Simulation summary

Crystal, Symmetry, Case, Method, Remark, Result
Ca2SrI6, P-62m, -, HSE06, -, lowest optical phonon at the zone centre (negative if imaginary) -83.27 cm⁻¹
Ca2BiBr, R-3m, -, PET-MAD-S 1.6 (machine-learned potential), -, elastic constant C44 16.63 GPa; Poisson's ratio (Hill average) 0.262; longitudinal speed of sound in a polycrystal 3.234 km/s; transverse speed of sound in a polycrystal 1.837 km/s; elastic Debye temperature 190.4 K
NbMo4Cr, P4/mmm, -, r²SCAN, -, "electrons per atom (filled shells, Nb 4d) 4.2; band centre from the Fermi level (filled shells, Nb 4d) -2.47 eV; electrons per atom (filled shells, Mo 4d) 5.2; band centre from the Fermi level (filled shells, Mo 4d) -2.64 eV; electrons per atom (filled shells, Cr 3d) 5.0; band centre from the Fermi level (filled shells, Cr 3d) -2.17 eV"
RbNbF5, C2/c, -, r²SCAN, -, effective density of valence states at 300 K 1.3e+21 per cm³; distance to the next valence band of its spin 0.00 eV
Y4Ga2O, I4/mmm, -, r²SCAN, -, mean interband ε2 from 800 to 2500 nm 31
LiBiHfS4, Imma, -, r²SCAN, -, calculated least direct gap with spin-orbit coupling 1.38 eV
Ba6SnNb4O18, R-3m, "Sn monovacancy (V_{Sn}), at the defect's most favorable μ limit", r2SCAN with HSE06 band edges, -, formation energy with Fermi level at valence band top (charge +2) 3.08 eV; formation energy with Fermi level at valence band top (charge +1) 3.82 eV; formation energy with Fermi level at valence band top (charge 0) 5.20 eV; formation energy with Fermi level at valence band top (charge -1) 6.55 eV; formation energy with Fermi level at valence band top (charge -4) 10.05 eV
Ag2GeTe2Se, Cmc21, holes, r2SCAN with spin–orbit coupling, "The undoped crystal's own electrons and holes change the coefficient by 10 μV/K or more up to 10¹⁸ per cm³ at 300 K, up to 10¹⁹ at 600 K and up to 10²⁰ at 900 K, and the second set's often at heavier doping and lower temperature too. Those values, of which some even have their sign reversed, hang on the gap, and on giving electrons and holes the same relaxation time. r2SCAN usually makes a gap too narrow. HSE06 gives these bands a gap of 0.53 eV", Seebeck coefficient at 600 K (doping 1e+18 per cm³) -109 μV/K; Seebeck coefficient at 600 K (doping 1e+19 per cm³) 79 μV/K; Seebeck coefficient at 600 K (doping 1e+20 per cm³) 250 μV/K; Seebeck coefficient at 600 K (doping 1e+21 per cm³) 83 μV/K
TiFeSb, Pnma, -, r²SCAN, -, net magnetic moment 0.00 μB per atom
InGa2Sb3, C2/m, -, PET-OMAD-S (machine-learned potential), -, lowest optical phonon at the zone centre (negative if imaginary) 26.93 cm⁻¹; mean lattice thermal conductivity at 300 K 6.114 W/(m K); mean lattice thermal conductivity at 300 K with a single isotope of each element 6.145 W/(m K)
InAl5P6, C222, -, SCAN, -, calculated widest gap near the Fermi level 1.933 eV; calculated gap between filled and empty levels 1.933 eV
HfWO4, I41md, "(110) surface, 9.6 Å film", GGA-PBEsol, -, work function 4.38 eV
CoSi2(110) contact to 1L-PtSe2, -, -, r2SCAN+rVV10 with HSE06 band edges, "this method failed a lab check: a barrier's change between two contacts, against spectra", electron barrier 0.954 eV; hole barrier 0.787 eV
ScAgNiSn, F-43m, -, PBEsol+DMFT, -, largest lasting moment of a d shell in the paramagnet 0.071 μB; largest instantaneous moment of a d shell 0.952 μB; mass enhancement of the quasiparticles 1.161
Y4Ni3Cu, Pmm2, -, r²SCAN, -, nearest neighbours (Ni–Cu) 2.55 Å; nearest neighbours (Ni–Ni) 2.57 Å; nearest neighbours (Y–Ni) 2.80 Å; nearest neighbours (Y–Cu) 2.87 Å
TiV3O8, P1, -, r2SCAN+U and HSE06, signs depend on the cell's orientation, piezoelectric strain coefficient (d11) 0.7 pC/N; piezoelectric strain coefficient (d12) -0.2 pC/N; piezoelectric strain coefficient (d13) 0.1 pC/N; piezoelectric strain coefficient (d14) 0.9 pC/N; piezoelectric strain coefficient (d15) -1.3 pC/N; piezoelectric strain coefficient (d16) -0.9 pC/N